First-principles data

## triclinic Ag16Cd8SnGe8S31 in No. 1
r²SCANh results
volume of the unit cell: 1484 Å³
number of formula units Z: 1
volume per atom: 23.19 Å³

## orthorhombic In4Al2N3As3 in No. 25
PBEsol results
volume of the unit cell: 229.4 Å³
number of atoms in the cell: 12

## monoclinic Ba3SrCu2Si4O14 in No. 8
HSE06 results
volume of the unit cell: 717.0 Å³
number of atoms in the cell: 48

## rhombohedral lutetium oxide (Lu2O3) in No. 148
r2SCAN results
volume of the unit cell (hexagonal axes): 432.1 Å³
number of formula units Z: 6

## orthorhombic EuPtAl2Ga in No. 42
PBEsol results
volume of the unit cell: 384.0 Å³
number of atoms in the cell: 20

## RuCoNiSi6 in Imm2
PBEsol results
volume of the unit cell: 240.6 Å³
number of atoms in the cell: 18

## monoclinic NiAuIn2 in No. 10
MACE-MPA-0 (machine-learned potential) results
volume of the unit cell (12 atoms): 244.7 Å³

## TaW2Mo4 in I4mm
PBEsol results
volume of the unit cell (Z = 2): 220.1 Å³

## rhombohedral PdAlO2 in No. 166
PBEsol results
volume of the unit cell (hexagonal axes, 12 atoms): 123.7 Å³

## EuZnSn3 in I4mm
r²SCAN+rVV10 results
volume of the unit cell (Z = 2): 266.5 Å³

## monoclinic NbW2Mo in No. 6
r2SCAN results
volume of the unit cell: 65.21 Å³
number of formula units Z: 1

## tetragonal Ra2ZrTiO6 in No. 99
r²SCANh results
volume of the unit cell (10 atoms): 144.0 Å³

## trigonal ZrHfSnS6 in No. 156
rev-vdW-DF2 results
volume of the unit cell: 202.3 Å³
number of atoms in the cell: 9
volume per atom: 22.48 Å³

## Lu3AlC3 in Pnma
r2SCAN results
volume of the unit cell (28 atoms): 402.9 Å³
volume per atom: 14.39 Å³

## Pd3CuAu2In6 in R-3
TM results
volume of the unit cell (hexagonal axes): 732.1 Å³
number of formula units Z: 3

## VNbN2 in P3m1
MACE-MPA-0 (machine-learned potential) results
remark: doubtful: it relaxed to a cell whose proportions differ from the given one's by over 8%
volume of the unit cell (4 atoms): 47.46 Å³

## monoclinic SrHf2O4F2 in No. 15
r2SCAN results
volume of the unit cell: 456.5 Å³
number of atoms in the cell: 36

## KSnH in P21/m
r2SCAN results
volume of the unit cell: 166.1 Å³
number of formula units Z: 2

## orthorhombic Sc2TiO5 in No. 36
r2SCAN results
volume of the unit cell: 399.9 Å³
number of formula units Z: 4

## orthorhombic K2BaSrAs2 in No. 26
r²SCAN+rVV10 results
volume of the unit cell: 417.5 Å³
number of formula units Z: 2

## Ni7Pt4 in P-1
r2SCAN results
volume of the unit cell (11 atoms): 138.3 Å³

## CuRhS2 in P21/m
r2SCAN results
volume of the unit cell (Z = 2): 144.2 Å³

## orthorhombic In2GaAs3 in No. 44
r2SCAN results
volume of the unit cell (Z = 2): 317.6 Å³

## SnGe2SiTe5S3 in P1
MACE-MPA-0+D3(BJ) (machine-learned potential) results
volume of the unit cell: 352.2 Å³
number of formula units Z: 1